formula, symmetry, system, theory, remark, result
Ba5Bi3, P63/mcm, -, r2SCAN+rVV10, "may be too low, without LO-TO splitting", highest phonon frequency ω_max 117 cm-1
NbMoPd, P4/nmm, "(001) biaxial strain, ε_∥ = +2%, ε_⊥ = 0", TM, -, theoretical electronic band gap 0.00 eV
Ba2AgP, R-3m, 300 K, r2SCAN+rVV10, -, a-axis lattice thermal conductivity 1.1 W m⁻¹ K⁻¹; lattice thermal conductivity along the b axis 1.1 W m⁻¹ K⁻¹; κ_ph ∥ c 0.92 W m⁻¹ K⁻¹
Hf3CuZn8, Cm, "neutral Zn vacancy (site 1 of 4), 36-atom cell", DFT-r2SCAN, -, average DOS within approximately ±0.4 eV of the Fermi level 0.563 states/eV per atom